First-principles data

PbSe(100)/SnO₂(100) heterojunction by r2SCAN+rVV10 with HSE06 band edges -> valence offset (film less substrate) 3.59 eV
MgGeP₂(001)/InGaAs₂(001) [zincblende (100)] heterojunction by r2SCAN+rVV10 with dielectric-dependent hybrid r2SCAN band edges (remark: not checked against measurements) -> valence offset (film less substrate) -0.82 eV, conduction offset (film less substrate) 0.85 eV
CaO(100)/Ga₂AsP(001) [zincblende (100)] heterojunction by r2SCAN+rVV10 with HSE06 band edges -> valence offset (film less substrate) -3.15 eV, conduction offset (film less substrate) 0.40 eV
SnO₂(100)/SrF₂(110) heterojunction by r2SCAN+rVV10 with HSE06 band edges -> valence offset (film less substrate) 1.65 eV, conduction offset (film less substrate) -4.57 eV
AlN(101̄0)/InSbS₃(001) heterojunction by r2SCAN+rVV10 with HSE06 band edges -> valence offset (film less substrate) -0.557 eV, conduction offset (film less substrate) 2.94 eV
CdF₂(110)/CuGaS₂(110) heterojunction by r2SCAN+rVV10 with HSE06 band edges -> valence offset (film less substrate) -4.10 eV, conduction offset (film less substrate) -1.06 eV
As₂Te₃(201)/InP(110) heterojunction by r2SCAN+rVV10 with HSE06 band edges -> valence offset (film less substrate) 0.20 eV, conduction offset (film less substrate) -0.52 eV
Ag₂BaS₂(0001)/Si(100) heterojunction, coincidence cell 3 by r2SCAN+rVV10 with HSE06 band edges -> valence offset (film less substrate) -1.28 eV, conduction offset (film less substrate) -0.409 eV